tetragonal Dy2O2Te (103) on a cubic BaSnO3 (110) substrate / r2SCAN+rVV10 / interfacial work of separation: 1.23 J/m2 / shortest nearest-neighbour distance across the interface: 2.14 angstrom / interface dipole potential step ΔV: -0.575 eV
Cs2CoF6 (Fm-3m), (111) surface, ending in Cs over 3 F / r2SCAN+U / calculated band gap energy at the crystal face: 2.26 eV
Ta2W4Mo3 (P3m1), dilute Cu solute / DFT (r2SCAN) / dilute heat of solution of Cu: 1.73 eV / dissolution energy of copper at saturation: 1.73 eV / Cu impurity relaxation volume Ω_rel: -2.4 Å3 / enthalpy of solution at saturation relative to that from the pure element: 0.00 eV
monoclinic Ta2O5 (100) on a single-layer WS2 substrate / r2SCAN+rVV10 (remark: an idealized interface; this method failed its lab check) / frozen-ion inverse interfacial capacitance: 9.1 m²/F / clamped-ion equivalent oxide thickness change ΔEOT: 3.2 angstrom
rhombohedral GdNaS2 (R-3m, rhombohedral) / DFT (r2SCAN) / B/G ratio: 1.50 / longitudinal sound velocity: 4.53 km s⁻¹ / transverse wave speed c_T: 2.69 km s⁻¹ / average sound speed v_avg: 2.98 km s⁻¹ / θ_D: 311 K / minimum lattice thermal conductivity: 0.68 W/(m·K)
tetragonal RuCo3La2Ge4 (P-4m2, tetragonal) / DFT (r2SCAN) / shear modulus of elasticity: 68.3 GPa / Young's modulus E: 171 GPa / ν: 0.25 / ρ_calc: 7.96 g/cm³ / modulus of hydrostatic compression: 111 GPa / universal anisotropy index (5G_V/G_R + K_V/K_R − 6): 0.27
monoclinic BiLa3O3 (C2/m, monoclinic) / DFT (r2SCAN) / stiffness coefficient c44: 38.8 GPa / stiffness coefficient c55: 35.6 GPa / stiffness coefficient c66: 34.5 GPa / stiffness coefficient c15: 4.6 GPa / stiffness coefficient c25: 2.3 GPa / stiffness coefficient c35: -10.0 GPa
ThNi2Si2 (I4/mmm) / DFT (r2SCAN) / shortest Ni–Si distance: 2.33 angstrom / shortest Th–Ni distance: 3.13 angstrom
Li2TlPS4 (I-42m) / r2SCAN shifted to the HSE06 gap / ordinary refractive index at 589 nm: 2.43 / index of refraction along c at a wavelength of 589 nm: 2.40
Al4BiAs2 (P1) / PET-OMat-S (machine-learned potential) (remark: without LO-TO splitting) / ω_max(Γ): 361 cm⁻¹
ScMoO4 (Pbcn), (010) surface, ending in 2 O over Mo / r2SCAN+U / surface energy γ: 0.9 J/m2
hafnium yttrium tantalum oxide glass (Y/(Hf+Y+Ta) = 0.36, Ta/(Hf+Y+Ta) = 0.2) / r2SCAN+rVV10 (remark: a learned potential made the glass) / volumetric mass density: 7.755 g/cm³ / elastic modulus: 127.130 GPa / average number of nearest neighbors per cation: 6.446 / average nearest-neighbor bond length: 2.165 angstrom / formation energy relative to the pure elements: -3.644 eV atom⁻¹
chalcopyrite-ordered In0.5Ga0.5As / r2SCAN+rVV10 / ρ_calc: 5.52 g/cm³ / energy relative to the most stable decomposition products: 8 meV/atom / cohesion energy: 3.34 eV atom⁻¹
monoclinic WO3 (P21/c, monoclinic), Cu at an interstitial site, defect formation energy minimized over growth conditions / r2SCAN with HSE06 band edges (remark: further charges may be stable) / E_f(q = +2, E_F = E_VBM): -3.85 eV / E_f(q = +1, E_F = E_VBM): -1.88 eV
tetragonal Zn2AuSrSi (I4mm, tetragonal) / DFT (r2SCAN) / CIE L*: 78 / CIELAB a*: -3 / b* coordinate in CIELAB colour space: -3 / C*_ab: 4
Cu3Au-type Mn3Sb(110) surface / DFT (r2SCAN) / work function Φ: 3.7 eV